Simulation summary

Task: estimate the DFT (r2SCAN) result for tetragonal Mn<sub>2</sub>CoNi<sub>2</sub>PtAl<sub>2</sub> in P-4m2.
Answer: log moment slope with log volume 0.48 and hydrostatic bulk modulus 174 GPa

Task: estimate the DFT (r2SCAN) result for La3Co4Ga2 in C2/m.
Answer: log moment slope with log volume 1.57 and hydrostatic bulk modulus 72.1 GPa

Task: estimate the DFT (r2SCAN) result for Sr8Sn2Si in C2/m.
Answer: log moment slope with log volume -0.19 and hydrostatic bulk modulus 21.5 GPa

Task: estimate the DFT (r2SCAN) result for orthorhombic CoNi in Pnma.
Answer: log moment slope with log volume 0.45 and hydrostatic bulk modulus 224 GPa